At the r2SCAN level, tetragonal Au1 Ga4 Ir3 Y2 (P$\bar{4}$m2) shows an energy above the convex hull of 68 meV atom⁻¹, a cohesive energy of the solid of 5.18 eV per atom, an electronic DOS g(E$_F$) of 0.48 per eV per atom, a bare electronic specific heat coefficient γ of 11.3 mJ/(mol K²), a calculated density of 11.25 g/cm3 and a spin-orbit-corrected formation energy per atom of -0.740 eV per atom. At the r2SCAN level, orthorhombic Al1 Fe9 La2 (Cmmm) shows an energy above the convex hull of 135 meV atom⁻¹, a cohesive energy of the solid of 4.40 eV per atom, an electronic DOS g(E$_F$) of 0.87 per eV per atom, a bare electronic specific heat coefficient γ of 24.6 mJ/(mol K²) and a calculated density of 7.01 g/cm3. At the r2SCAN level, hexagonal Al6 Ga2 Ru1 (P$\bar{6}$2m) shows an energy above the convex hull of 68 meV atom⁻¹, a cohesive energy of the solid of 3.93 eV per atom, an electronic DOS g(E$_F$) of 0.22 per eV per atom, a bare electronic specific heat coefficient γ of 4.77 mJ/(mol K²) and a calculated density of 4.70 g/cm3. According to r2SCAN, monoclinic Li3 Mn1 S6 Sc2 (C2/m) has an energy above the convex hull of 28 meV atom⁻¹, a cohesive energy of the solid of 4.52 eV per atom, an electronic DOS g(E$_F$) of 0.09 per eV per atom, a bare electronic specific heat coefficient γ of 2.5 mJ/(mol K²) and a calculated density of 2.85 g/cm3. At the r2SCAN level, monoclinic C3 Ge3 Sc2 Ti4 (C2/c) shows an energy above the convex hull of 77 meV atom⁻¹, a cohesive energy of the solid of 5.97 eV per atom, an electronic DOS g(E$_F$) of 0.36 per eV per atom, a bare electronic specific heat coefficient γ of 10.2 mJ/(mol K²) and a calculated density of 5.20 g/cm3. At the r2SCAN level, monoclinic Ca2 Cu2 Mg1 (C2/c) shows an energy above the convex hull of 17 meV atom⁻¹, a cohesive energy of the solid of 2.83 eV per atom, an electronic DOS g(E$_F$) of 0.53 per eV per atom, a bare electronic specific heat coefficient γ of 6.25 mJ/(mol K²) and a calculated density of 3.33 g/cm3. At the r2SCAN level, Sc2Rh12P7 (P-6) shows an energy above the convex hull of 38 meV atom⁻¹, a cohesive energy of the solid of 5.58 eV per atom, an electronic DOS g(E$_F$) of 0.59 per eV per atom, a bare electronic specific heat coefficient γ of 29.2 mJ/(mol K²) and a calculated density of 8.67 g/cm3. According to r2SCAN+rVV10, tetragonal B1 Ge1 Se4 (I4$_1$/a) has an energy above the convex hull of 77 meV atom⁻¹, a cohesive energy of the solid of 3.69 eV per atom, an electronic DOS g(E$_F$) of 0.39 per eV per atom, a bare electronic specific heat coefficient γ of 5.58 mJ/(mol K²) and a calculated density of 4.90 g/cm3.